{"compound": "ScWN3", "space_group": "P21/m", "system": "at 300 K", "method": "r2SCAN meta-GGA", "a-axis κ_ph within one 100 nm crystallite [W/(m·K)]": 6.8, "intragranular κ_lat along the b axis (grain size 100 nm) [W/(m·K)]": 13, "lattice contribution to the thermal conductivity along c within one grain of size 100 nm [W/(m·K)]": 5.2}
{"compound": "Mg₆Se₅S", "space_group": "C2/m, #12", "system": "evaluated at temperature T = 300 K", "method": "r2SCAN meta-GGA", "a-axis κ_ph within one 100 nm crystallite [W/(m·K)]": 2.9, "intragranular κ_lat along the b axis (grain size 100 nm) [W/(m·K)]": 2.8, "lattice contribution to the thermal conductivity along c within one grain of size 100 nm [W/(m·K)]": 2.9}
{"compound": "La₂MoSiO₈", "space_group": "P2₁/c, #14", "system": "evaluated at temperature T = 300 K", "method": "r2SCAN meta-GGA", "a-axis κ_ph within one 100 nm crystallite [W/(m·K)]": 1.4, "intragranular κ_lat along the b axis (grain size 100 nm) [W/(m·K)]": 1.4, "lattice contribution to the thermal conductivity along c within one grain of size 100 nm [W/(m·K)]": 1.7}
{"compound": "TlV₃O₆(SeO₃)₂", "space_group": "P6₃, #173", "system": "evaluated at temperature T = 300 K", "method": "r²SCAN+rVV10", "a-axis κ_ph within one 100 nm crystallite [W/(m·K)]": 1.4, "intragranular κ_lat along the b axis (grain size 100 nm) [W/(m·K)]": 1.4, "lattice contribution to the thermal conductivity along c within one grain of size 100 nm [W/(m·K)]": 0.51}
{"compound": "RbGeIO6", "space_group": "P312", "system": "at 300 K", "method": "r2SCAN meta-GGA", "a-axis κ_ph within one 100 nm crystallite [W/(m·K)]": 6.7, "intragranular κ_lat along the b axis (grain size 100 nm) [W/(m·K)]": 6.7, "lattice contribution to the thermal conductivity along c within one grain of size 100 nm [W/(m·K)]": 1.0}
{"compound": "Ba₂Cu₇(AsO₄)₆", "space_group": "P1̄, #2", "system": "evaluated at temperature T = 600 K", "method": "r2SCAN meta-GGA", "a-axis κ_ph within one 100 nm crystallite [W/(m·K)]": 1.3, "intragranular κ_lat along the b axis (grain size 100 nm) [W/(m·K)]": 0.96, "lattice contribution to the thermal conductivity along c within one grain of size 100 nm [W/(m·K)]": 1.2}
{"compound": "Bi₂NiAlO₆", "space_group": "R3, #146", "system": "evaluated at temperature T = 600 K", "method": "r²SCAN+U", "a-axis κ_ph within one 100 nm crystallite [W/(m·K)]": 1.9, "intragranular κ_lat along the b axis (grain size 100 nm) [W/(m·K)]": 1.9, "lattice contribution to the thermal conductivity along c within one grain of size 100 nm [W/(m·K)]": 1.6}
{"compound": "SrBiSbO₆", "space_group": "P3̄1c, #163", "system": "evaluated at temperature T = 600 K", "method": "r2SCAN meta-GGA", "a-axis κ_ph within one 100 nm crystallite [W/(m·K)]": 3.1, "intragranular κ_lat along the b axis (grain size 100 nm) [W/(m·K)]": 3.1, "lattice contribution to the thermal conductivity along c within one grain of size 100 nm [W/(m·K)]": 1.4}
{"compound": "Cu2MgSiSe2S2", "space_group": "C2", "system": "at 300 K", "method": "r2SCAN meta-GGA", "a-axis κ_ph within one 100 nm crystallite [W/(m·K)]": 2.0, "intragranular κ_lat along the b axis (grain size 100 nm) [W/(m·K)]": 2.1, "lattice contribution to the thermal conductivity along c within one grain of size 100 nm [W/(m·K)]": 2.2}
{"compound": "BiScIrO₆", "space_group": "P3̄1c, #163", "system": "evaluated at temperature T = 300 K", "method": "r2SCAN meta-GGA", "a-axis κ_ph within one 100 nm crystallite [W/(m·K)]": 2.0, "intragranular κ_lat along the b axis (grain size 100 nm) [W/(m·K)]": 2.0, "lattice contribution to the thermal conductivity along c within one grain of size 100 nm [W/(m·K)]": 1.9}
{"compound": "SrLaAgTe2Se", "space_group": "Cmcm", "system": "at 300 K", "method": "r²SCAN+rVV10", "a-axis κ_ph within one 100 nm crystallite [W/(m·K)]": 1.4, "intragranular κ_lat along the b axis (grain size 100 nm) [W/(m·K)]": 0.72, "lattice contribution to the thermal conductivity along c within one grain of size 100 nm [W/(m·K)]": 0.94}
{"compound": "ZnInGaS₄", "space_group": "I4̄, #82", "system": "evaluated at temperature T = 300 K", "method": "r2SCAN meta-GGA", "a-axis κ_ph within one 100 nm crystallite [W/(m·K)]": 3.9, "intragranular κ_lat along the b axis (grain size 100 nm) [W/(m·K)]": 3.9, "lattice contribution to the thermal conductivity along c within one grain of size 100 nm [W/(m·K)]": 5.3}